Calculated properties

* SrIrPdO6 (P312): vdW-DF-cx (remark: another spin order may be lower) total magnetic moment per formula unit 2.41 μB